Computed values

hybrid DFT (HSE06) predicts that lutetium(III) telluride [Fddd] has a calculated band gap E_g of 1.16 eV. hybrid DFT (HSE06) gives Na3LaMn3O3(AsO4)3 [P63/m] a calculated band gap E_g of 3.12 eV. hybrid DFT (HSE06) gives HfTiMnPt [P4mm] a calculated band gap E_g of 0.00 eV. DFT (r2SCAN) gives Rh7Pt2 [P-31m] a calculated band gap E_g of 0.00 eV. DD-RSH-CAM with spin-orbit coupling predicts that V2O3(SeO3)2 [P21/c] has a calculated band gap E_g of 4.51 eV. DFT (r2SCAN) predicts that Y4In3Ga [P4/mmm] has a calculated band gap E_g of 0.00 eV. hybrid DFT (HSE06) gives VAu6In [P4/mmm] a calculated band gap E_g of 0.00 eV. Experiment gives Te (trigonal) a band gap of 0.33 eV (thermal gap). r2SCAN+rVV10 gives Te [Pm-3m] a calculated band gap E_g of 0.00 eV. HISS predicts that the (1 0 1) surface plane of Zr6C2N [P42/mnm] (9.5 Å thick film) has a calculated band gap E_g of 0.00 eV. hybrid DFT (HSE06) gives the (1 0 0) surface plane of Pt5NiGeSi2 [I-4m2] (5.8 Å thick film) a calculated band gap E_g of 0.00 eV. HISS predicts that PtV2SnS8 [P2/m] has a calculated band gap E_g of 0.00 eV. DFT (r2SCAN) gives Sr2Pt4Ga3Ge [P-4m2] a calculated band gap E_g of 0.00 eV. hybrid DFT (HSE06) predicts that Cs2IrBr4Cl2 [I4/mmm] has a calculated band gap E_g of 1.05 eV. hybrid DFT (HSE06) predicts that Li3Sm2DySe6 [C2/m] (remark: 4f levels left out) has a calculated band gap E_g of 2.24 eV. DFT (r2SCAN) predicts that CaY2As2 [P4/mbm] has a calculated band gap E_g of 0.00 eV. As measured, CuSe2 (phase not stated) has a band gap of 0 eV (a metal, no gap). DFT (r2SCAN) predicts that orthorhombic copper diselenide has a calculated band gap E_g of 0.00 eV.